Computed values

crystal, space group, method, result
cesium technetium hydride (Cs3TcH8), I-42m, DFT (r2SCAN), convex hull distance ΔE_hull 0.0 meV per atom; cohesive energy per atom 2.54 eV atom⁻¹; D_calc 4.10 g/cm3
AgMnH2Cl8, C2/m, r²SCAN+U+rVV10, convex hull distance ΔE_hull 32 meV per atom; D_calc 2.87 g/cm3
Na6NiO4, Cc, r²SCAN+U, convex hull distance ΔE_hull 22 meV per atom; D_calc 3.03 g/cm3
palmierite-type strontium orthovanadate, -, DFT (r2SCAN), convex hull distance ΔE_hull 0.0 meV per atom; cohesive energy per atom 6.01 eV atom⁻¹; D_calc 4.48 g/cm3
potassium silver copper fluoride (K2AgCuF6), Fm-3m, DFT (r2SCAN), convex hull distance ΔE_hull 0.0 meV per atom; cohesive energy per atom 3.62 eV atom⁻¹; D_calc 4.12 g/cm3
C10H5ClF2N2OS, P-1, r²SCAN+rVV10, convex hull distance ΔE_hull 291 meV per atom; cohesive energy per atom 5.15 eV atom⁻¹; D_calc 1.81 g/cm3
Na2SrCoV2O8, P21/c, r²SCAN+U, convex hull distance ΔE_hull 0.0 meV per atom; D_calc 3.93 g/cm3
C8H12Cd2O11, P-1, r²SCAN+rVV10, convex hull distance ΔE_hull 87 meV per atom; cohesive energy per atom 4.64 eV atom⁻¹; D_calc 2.85 g/cm3
Cu2Mn3Ti(PO4)6, P1, r²SCAN+U, convex hull distance ΔE_hull 49 meV per atom; D_calc 3.53 g/cm3
mercury manganese telluride (Hg2MnTe3), P3m1, r²SCAN+rVV10, convex hull distance ΔE_hull 17 meV per atom; cohesive energy per atom 2.36 eV atom⁻¹; D_calc 6.95 g/cm3; spin-orbit-corrected formation energy per atom -0.288 eV atom⁻¹
C6H8Be2F6N4, C2/c, r²SCAN+rVV10, convex hull distance ΔE_hull 178 meV per atom; cohesive energy per atom 4.84 eV atom⁻¹; D_calc 1.96 g/cm3
potassium lanthanum actinium sulfide (K2LaAcS4), P2/m, r²SCAN+rVV10, convex hull distance ΔE_hull 4 meV per atom; cohesive energy per atom 4.97 eV atom⁻¹; D_calc 4.00 g/cm3; spin-orbit-corrected formation energy per atom -2.194 eV atom⁻¹